First-principles data

## tetragonal Ga2ZnMg9 (P4/mmm)
r²SCAN results
energy above hull: 50 meV/atom
cohesive energy: 1.93 eV/atom
states at Fermi level: 0.36 per eV per atom
unenhanced Sommerfeld coefficient: 10.3 mJ/(mol K²)
density: 2.94 g/cm³

## LaN2 (C2/c)
r²SCAN results
energy above hull: 0.0 meV/atom
cohesive energy: 5.55 eV/atom
states at Fermi level: 0.50 per eV per atom
unenhanced Sommerfeld coefficient: 3.54 mJ/(mol K²)
density: 6.31 g/cm³

## hexagonal GaNiDy3Se7 (P63)
r²SCAN results
isochoric heat capacity (50 K): 118 J/(mol K)
isochoric heat capacity (100 K): 218 J/(mol K)
isochoric heat capacity (200 K): 274 J/(mol K)
isochoric heat capacity (298 K): 287 J/(mol K)
isochoric heat capacity (600 K): 296 J/(mol K)
isochoric heat capacity (1000 K): 299 J/(mol K)

## tetragonal MgBaSbF (P4/nmm)
r2SCAN+rVV10 results
vibrational entropy (50 K): 18.4 J/(mol K)
vibrational entropy (100 K): 52.4 J/(mol K)
vibrational entropy (200 K): 106.8 J/(mol K)
vibrational entropy (298 K): 143.2 J/(mol K)
vibrational entropy (600 K): 210.8 J/(mol K)
vibrational entropy (1000 K): 261.2 J/(mol K)